MgVRhIr (001) (space group P4mm, No. 99), a half-occupied layer of Mg termination above Rh and, on the other side, a half-occupied layer of Mg termination above Ir | r²SCAN | mean surface energy γ 1.89 J m-2 | tensile surface stress averaged over both faces and all in-plane directions 0.6 N/m
V12O29 (space group C2/m), (601) surface, ending in O over VO (out of VO3), O (out of VO), half a plane of O, VO, 4 O (out of 7 O), V, half a plane of O, V (out of VO) and V and, on the other side, ending in O (out of VO) over half a plane of O, VO, 3 O (out of 7 O), V, half a plane of O, V (out of VO), V, O, VO, O, 2 O (out of VO3), 2 O, VO3 and VO | r²SCAN | mean surface energy γ 0.34 J m-2 | tensile surface stress averaged over both faces and all in-plane directions 0.9 N/m
Heusler YPd$_{2}$Sn (100), 2 Pd termination above YSn and, on the other side, YSn termination above 2 Pd | r²SCAN | mean surface energy γ 1.26 J m-2 | tensile surface stress averaged over both faces and all in-plane directions 1.4 N/m
ordered Ba$_{0.75}$Sr$_{0.25}$O (010) (space group Cmmm, No. 65), Ba$_{2}$O$_{2}$ termination above BaSrO$_{2}$ and, on the other side, BaSrO$_{2}$ termination above Ba$_{2}$O$_{2}$ | r²SCAN | mean surface energy γ 0.43 J m-2 | tensile surface stress averaged over both faces and all in-plane directions 1.5 N/m
Ba3Zn6Si4TeO20 (space group C2/m), (110) surface, ending in O over Zn (out of ZnO) and O and, on the other side, ending in O (out of ZnO) over Te, O, ZnO and O | r²SCAN | mean surface energy γ 1.38 J m-2 | tensile surface stress averaged over both faces and all in-plane directions 0.7 N/m
LaNi$_{2}$In (101) (space group Pmma, No. 51), La termination above Ni and, on the other side, Ni termination above In | r²SCAN | mean surface energy γ 1.16 J m-2 | tensile surface stress averaged over both faces and all in-plane directions 1.3 N/m
ordered Ba$_{0.5}$Sr$_{0.5}$Ni$_{2}$Ge (10$\bar{1}$0) (space group P$\bar{6}$m2, No. 187), a half-occupied layer of Ge termination above BaNi$_{2}$ and, on the other side, a half-occupied layer of Ge termination above SrNi$_{2}$ | r²SCAN | mean surface energy γ 1.28 J m-2 | tensile surface stress averaged over both faces and all in-plane directions 0.6 N/m
Sn3BiAs4 (space group Cmmm), (110) surface, ending in 2 As over 2 Sn and, on the other side, ending in SnBi over 2 As | r²SCAN+rVV10 | mean surface energy γ 0.64 J m-2 | tensile surface stress averaged over both faces and all in-plane directions 1.8 N/m
antifluorite Rh$_{2}$P (100), P termination above 2 Rh and, on the other side, 2 Rh termination above P | r²SCAN | mean surface energy γ 2.14 J m-2 | tensile surface stress averaged over both faces and all in-plane directions 2.4 N/m
Sc$_{6}$InS$_{3}$ (001) (space group P2$_{1}$/m, No. 11), In termination above Sc and, on the other side, Sc termination above S | r²SCAN | mean surface energy γ 1.16 J m-2 | tensile surface stress averaged over both faces and all in-plane directions 0.5 N/m
Mg$_{2}$Ni$_{3}$Ga (0001) (space group R$\bar{3}$m, No. 166), Ga termination above Mg and, on the other side, Mg termination above 3 Ni | r²SCAN | mean surface energy γ 1.72 J m-2 | tensile surface stress averaged over both faces and all in-plane directions 2.2 N/m
Sc$_{3}$HfCo$_{4}$ (011) (space group Pmmm, No. 47), Sc (out of ScCo) termination above ScCo and HfCo and, on the other side, Co (out of ScCo) termination above ScCo and HfCo | r²SCAN | mean surface energy γ 2.25 J m-2 | tensile surface stress averaged over both faces and all in-plane directions 0.7 N/m
cubic Laves phase EuPt$_{2}$ (111), Pt termination above Eu and, on the other side, Eu termination above 3 Pt | r²SCAN | mean surface energy γ 1.43 J m-2 | tensile surface stress averaged over both faces and all in-plane directions 2.5 N/m
Ti$_{5}$Ga$_{4}$ (10$\bar{1}$1) (space group P6$_{3}$/mcm, No. 193), Ga termination above Ti and TiGa and, on the other side, Ti termination above Ga and Ti | r²SCAN | mean surface energy γ 1.86 J m-2 | tensile surface stress averaged over both faces and all in-plane directions 1.6 N/m
B2CNdRh2 (space group #139), (101) facet, terminated by Rh over B and, on the other side, terminated by Nd over Rh | r²SCAN | mean surface energy γ 2.21 J m-2 | tensile surface stress averaged over both faces and all in-plane directions 1.5 N/m
Ca$_{2}$NiSn$_{6}$ (011) (space group Amm2, No. 38), a half-occupied layer of Sn termination above Sn and Ni and, on the other side, a half-occupied layer of Sn termination above Sn and Ca | r²SCAN | mean surface energy γ 0.71 J m-2 | tensile surface stress averaged over both faces and all in-plane directions 1.0 N/m
ordered chalcopyrite ZnSnP$_{2}$ (101), a half-occupied layer of P termination above Zn | r²SCAN | mean surface energy γ 0.90 J m-2 | offset of the empty surface band minimum below the bulk CBM 0.74 eV | tensile surface stress averaged over both faces and all in-plane directions 1.6 N/m
CdNdNi4 (space group #216), (111) facet, terminated by Ni over Nd and, on the other side, terminated by Cd over 3 Ni | r²SCAN | mean surface energy γ 1.75 J m-2 | tensile surface stress averaged over both faces and all in-plane directions 2.2 N/m
Ag$_{3}$VSe$_{3}$S (02$\bar{2}$1) (space group R3m, No. 160), 3 Ag termination above Se and, on the other side, V termination above S | r²SCAN+rVV10 | mean surface energy γ 0.50 J m-2 | tensile surface stress averaged over both faces and all in-plane directions 0.2 N/m
BaIn$_{4}$ (101) (space group I4/mmm, No. 139), Ba termination above In and, on the other side, In termination above In and In | r²SCAN | mean surface energy γ 0.63 J m-2 | tensile surface stress averaged over both faces and all in-plane directions 0.7 N/m
NiPd$_{4}$Al (001) (space group Cmmm, No. 65), Pd$_{2}$Al termination above NiPd$_{2}$ and, on the other side, NiPd$_{2}$ termination above Pd$_{2}$Al | r²SCAN | mean surface energy γ 1.74 J m-2 | tensile surface stress averaged over both faces and all in-plane directions 1.7 N/m
TbCo4B (space group P6/mmm), (10-11) surface, ending in Tb over Co and, on the other side, ending in Co over Co and 2 Co | r²SCAN | mean surface energy γ 2.20 J m-2 | tensile surface stress averaged over both faces and all in-plane directions 0.9 N/m
Zr$_{6}$FeGa$_{2}$ (0001) (space group P$\bar{6}$2m, No. 189), Zr$_{3}$Fe termination above Zr$_{3}$Ga$_{2}$ and, on the other side, Zr$_{3}$Ga$_{2}$ termination above Zr$_{3}$Fe | r²SCAN | mean surface energy γ 1.73 J m-2 | tensile surface stress averaged over both faces and all in-plane directions 1.8 N/m
EuPd2Si2 (space group I4/mmm), (001) surface, ending in Eu over Si and, on the other side, ending in Si over 2 Pd | r²SCAN | mean surface energy γ 1.38 J m-2 | tensile surface stress averaged over both faces and all in-plane directions 0.3 N/m
Ti3Zn3N (space group Fd-3m), (111) surface, ending in N (out of Zn3N) over Zn and, on the other side, ending in 3 Zn (out of Zn3N) over Zn | r²SCAN | mean surface energy γ 1.97 J m-2 | tensile surface stress averaged over both faces and all in-plane directions 0.6 N/m